First-principles data

Task: estimate the r2SCAN result for the 119Sn Mössbauer effect in Y3Zn3Sn2 (Cmcm).
Answer: isomer shift at Sn nuclei (CaSnO3 or SnO2 standard) 1.73 mm/s, quadrupole splitting (QS) at the Sn site -0.59 mm/s, electric field gradient Vzz at Sn 7.07 ×10²¹ V/m² and quadrupole asymmetry parameter for tin 0.20